BeCdZnTe3 in P3m1 was studied in PET-OMAD-S (machine-learned potential) (remark: doubtful), where its lattice thermal conductivity at 300 K, averaged over x, y and z equals 5.195 W m-1 K-1, its κL (⊥ c, 300 K) equals 6.185 W m-1 K-1, its lattice thermal conductivity κL along c at 300 K equals 3.213 W m-1 K-1 and its directionally averaged lattice thermal conductivity at 300 K without isotope scattering equals 5.356 W m-1 K-1.
Ca10V6O25 in P-6 was studied in r2SCAN (remark: without LO-TO splitting), where its top zone-centre optical mode equals 956 1/cm.
Within PBEsol, SrHgO2 in R-3m (remark: doubtful) is found to have a density ρ of 6.622 g/cm^3 and a c-axis lattice parameter of 19.01 Å.
SnPbSTe in Pmn21 was studied in LDA, where its calculated min. direct gap equals 0.689 eV.